Computed values

* Au₂RbPSe₄ (I222): WC conventional cell volume (16 atoms) 446.2 Å³